Simulation summary

Calculations on Cr$_3$Si (space group Fm$\bar{3}$m) (-0.8% axial strain in the [001] direction) with PBEsol+DMFT yield a Sommerfeld constant of 16.376 mJ/(mol K²).

With r2SCAN, we obtain for ZrFe$_3$Si$_2$ (space group C2/m) a distance to the convex hull of 28 meV atom⁻¹, a cohesion energy of 5.29 eV/atom, a density of states at the Fermi level of 0.40 per eV per atom, an unenhanced Sommerfeld coefficient γ of 5.58 mJ/(mol K²) and a density of 6.36 g/cm³.

Calculations on Ba$_2$HfOS$_3$ (space group Immm) with r2SCAN yield a 50 K vibrational entropy of 31.5 J/(mol K), a 100 K vibrational entropy of 87.5 J/(mol K), a 200 K vibrational entropy of 176.4 J/(mol K), a 298 K vibrational entropy of 238.0 J/(mol K), a 600 K vibrational entropy of 354.9 J/(mol K) and a 1000 K vibrational entropy of 442.4 J/(mol K).

Calculations on YZrTe$_3$ (space group C2/m) with r²SCAN+rVV10 yield a distance to the convex hull of 93 meV atom⁻¹, a cohesion energy of 4.86 eV/atom, a density of states at the Fermi level of 0.50 per eV per atom, an unenhanced Sommerfeld coefficient γ of 5.85 mJ/(mol K²), a density of 6.05 g/cm³ and a formation energy with SOC of -1.281 eV/atom.

Calculations on Mn2Pd9Zn (space group P4/mmm) with r2SCAN yield a distance to the convex hull of 19 meV atom⁻¹, a cohesion energy of 4.08 eV/atom, a density of states at the Fermi level of 0.89 per eV per atom, an unenhanced Sommerfeld coefficient γ of 25.2 mJ/(mol K²) and a density of 10.64 g/cm³.

Calculations on Zr$_2$Cr$_3$Ir (space group Cmcm) with r2SCAN yield a distance to the convex hull of 115 meV atom⁻¹, a cohesion energy of 5.10 eV/atom, a density of states at the Fermi level of 0.76 per eV per atom, an unenhanced Sommerfeld coefficient γ of 10.74 mJ/(mol K²), a density of 8.99 g/cm³ and a formation energy with SOC of -0.273 eV/atom.

With r²SCAN+rVV10, we obtain for PtAuTe$_3$ (space group P2$_1$/m) a distance to the convex hull of 95 meV atom⁻¹, a cohesion energy of 3.68 eV/atom, a density of states at the Fermi level of 0.34 per eV per atom, an unenhanced Sommerfeld coefficient γ of 4.05 mJ/(mol K²), a density of 9.46 g/cm³ and a formation energy with SOC of -0.180 eV/atom.

Calculations on Cu$_4$MoO$_5$ (space group P42$_1$2) with PET-MAD, harmonic, at constant volume, on a structure that the potential relaxed and DFT didn't yield a constant-volume heat capacity C$_V$ at 298 K (MLIP, harmonic approximation) of 197 J/(mol K).

Calculations on CaAuIn$_4$ (space group Cmcm) with r2SCAN yield a distance to the convex hull of 20 meV atom⁻¹, a cohesion energy of 2.95 eV/atom, a density of states at the Fermi level of 0.25 per eV per atom, an unenhanced Sommerfeld coefficient γ of 3.54 mJ/(mol K²), a density of 7.85 g/cm³ and a formation energy with SOC of -0.444 eV/atom.

With ab initio molecular dynamics (r²SCAN, at a learned potential's melting point), we obtain for MgNiGe (space group Pnma) a melting enthalpy ΔH$_m$ from first-principles molecular dynamics of 63.3 kJ/mol, a solid-to-liquid volumetric change at the melting point of 8.4 %, a V$_{solid}$ at the calculated melting point T$_m$ (ab initio MD) of 15.94 Å3/atom, a mass density of the liquid phase from first-principles molecular dynamics at the computed melting point of 4.99 g/cm³, an average atomic diffusion coefficient in the melt at the calculated melting point (AIMD) of 1.1 10⁻⁵ cm²/s and an AIMD density of states at the Fermi level of the liquid at the calculated melting point of 0.44 per eV and atom.

With r²SCAN+rVV10, we obtain for La$_6$PdTe$_5$ (space group C2/m) a distance to the convex hull of 20 meV atom⁻¹, a cohesion energy of 5.18 eV/atom, a density of states at the Fermi level of 0.52 per eV per atom, an unenhanced Sommerfeld coefficient γ of 14.5 mJ/(mol K²), a density of 6.63 g/cm³ and a formation energy with SOC of -1.647 eV/atom.

With r2SCAN, we obtain for PrMgPt (space group P$\bar{6}$2m) a 50 K vibrational entropy of 20.7 J/(mol K), a 100 K vibrational entropy of 52.2 J/(mol K), a 200 K vibrational entropy of 95.7 J/(mol K), a 298 K vibrational entropy of 123.6 J/(mol K), a 600 K vibrational entropy of 174.9 J/(mol K) and a 1000 K vibrational entropy of 213.0 J/(mol K).

Calculations on Zr$_6$FeCd$_5$ (space group Immm) (at the lattice parameters of Zr$_6$FeZn$_5$) with PBEsol+DMFT yield a Sommerfeld constant of 12.29 mJ/(mol K²).

Calculations on SrCaMg4Pt2 (space group Amm2) with r2SCAN yield a distance to the convex hull of 10 meV atom⁻¹, a cohesion energy of 3.41 eV/atom, a density of states at the Fermi level of 0.56 per eV per atom, an unenhanced Sommerfeld coefficient γ of 10.56 mJ/(mol K²), a density of 5.37 g/cm³ and a formation energy with SOC of -0.632 eV/atom.

With r2SCAN, we obtain for HfZr3Al8 (space group R3m) a distance to the convex hull of 4 meV atom⁻¹, a cohesion energy of 4.93 eV/atom, a density of states at the Fermi level of 0.20 per eV per atom, an unenhanced Sommerfeld coefficient γ of 5.6 mJ/(mol K²), a density of 5.29 g/cm³ and a formation energy with SOC of -0.579 eV/atom.

Calculations on Cu$_2$Cr$_2$O$_7$ (space group C2/c) with r²SCAN+U yield a density of states at the Fermi level of 0.31 per eV per atom, an unenhanced Sommerfeld coefficient γ of 8.1 mJ/(mol K²) and a density of 4.10 g/cm³.